DFT results

r²SCAN+U predicts that MnGa$_2$TeO$_8$ in Cmmm has an elastic tensor component C$_{44}$ of 113 GPa, an elastic tensor component C$_{55}$ of 122 GPa and an elastic tensor component C$_{66}$ of 46.8 GPa.

rVV10 predicts that a nanosheet of ZrTeS$_4$ in C2/m (2-layer slab) has a cleavage energy E$_{cl}$ of 0.38 J m-2.

r²SCAN predicts that Ti3Ta3Sn2 in R32 has a mean Bader atomic volume of titanium of 11.8 Å3, a mean Bader atomic volume of tantalum of 20.4 Å3 and a mean Bader atomic volume of tin of 24.4 Å3.

PBE0 predicts that a substitutional Sc impurity at the Zr site adjacent to a substitutional Hf impurity at the Zr site (Sc$_\text{Zr}$–Hf$_\text{Zr}$) in monoclinic ZrO$_2$ in P2$_1$/c has a metastable charge-state transition level (2+/+) referenced to the VBM of 0.61 eV and a metastable charge-state transition level (+/0) referenced to the VBM of 0.62 eV.

r²SCAN with HSE06 band edges gives a substitutional N impurity at the O site (N$_\text{O}$) in K$_4$B$_{10}$O$_{15}$(OH)$_4$ in C2/c (8f (0.17, 0.49, 0.03), growth conditions giving the lowest defect formation energy) an E$_f$(q = +1, E$_F$ = E$_{VBM}$) of 3.89 eV, an E$_f$(q = 0, E$_F$ = E$_{VBM}$) of 3.86 eV and an E$_f$(q = -1, E$_F$ = E$_{VBM}$) of 6.80 eV.

HSE gives Al$_4$BN$_4$P in R3m a DOS within ~0.2 eV of E$_F$ of 0.100 states/eV per atom.

r²SCAN gives Cd(HF2)2 in Fddd a cell volume per atom of 10.2 Å3/atom.

r²SCAN gives Ho$_2$O$_2$S in P$\bar{3}$m1 (for T = 300 K) a median phonon MFP for thermal transport of 59 nm, a median speed of heat-carrying phonons of 2.6 km s⁻¹ and a median relaxation time of heat-carrying phonons of 23 ps.

r²SCAN+rVV10 gives RbRhTe2 in R-3m a theoretical VBM–CBM gap of 0.78 eV.

HSE gives Sb$_7$O$_5$F$_{11}$ in C2 a theoretical minimum vertical gap between the valence and conduction bands of 5.06 eV, a theoretical energy gap including spin-orbit interaction of 5.02 eV and a theoretical SOC-corrected minimum direct gap of 5.02 eV.

HSE gives a substitutional Mg impurity at the Si site (Mg$_\text{Si}$) in 4H-SiC a charge-state transition level (+/0) referenced to the VBM of 0.32 eV, a donor ionization energy (+/0) of 2.82 eV, an acceptor ionization energy (0/-) of 0.69 eV, a charge-state transition level (0/-) under the CBM of 2.45 eV, a charge-state transition level (-/2-) referenced to the VBM of 1.15 eV and a charge-state transition level (-/2-) under the CBM of 1.99 eV.

r²SCAN+rVV10 gives Fe$_4$CoNi$_{15}$ in P4/mmm a DOS within ~0.4 eV of E$_F$ of 0.713 states/eV per atom, a spin polarization near E$_F$ of -62.34 % and a largest on-site spin moment of 3.197 μ_B.

r²SCAN predicts that VCoGa$_2$ in P4/mmm has a nearest-neighbour bond length d(Co–Ga) of 2.46 Å and a nearest-neighbour bond length d(V–Ga) of 2.68 Å.

r²SCAN+rVV10 predicts that In$_5$C$_{10}$F$_8$ in P$\bar{1}$ (NM calculation) has a ΔH$_f$ of -1.29 eV per atom.

HSE gives an O vacancy (V$_\text{O}$) in ZnInGaO$_4$ in R3m (on the 3a site, fractional coordinates 0, 0, 0.36) (remark: further charges may be stable) a charge-state transition level (2+/0) referenced to the VBM of 2.70 eV and a charge-state transition level (2+/0) under the CBM of 0.32 eV.

r²SCAN gives Ba$_3$WO$_6$ in P$\bar{1}$ an electronic dielectric constant of 4.06, an ε$_{ionic}$ of 18.5, a real part of the refractive index of 2.02, a refractive index anisotropy (Δn) of 0.061, a reflectivity below the band gap of 0.113 and a clamped-ion polarisability of 21.0 Å³ per formula unit.